First-principles data

CsPu3F9 [Amm2, no. 38] by DFT-HSE06 => calculated direct band gap 1.70 eV
Au7InAl2 [I4/mmm, no. 139] by DFT-r2SCAN => R(450 nm) 74 %, R(550 nm) 75 %, R(633 nm) 81 %, R(650 nm) 82 %
(110) NiIrP surface [F-43m, no. 216], no spin by DFT-r2SCAN => surface energy per unit area 1.62 J/m²
TaNbP2 [Pmm2, no. 25], +0.75% biaxial strain in the (010) plane by DFT-r2SCAN (remark: without LO-TO splitting) => highest Γ-point phonon frequency 398 1/cm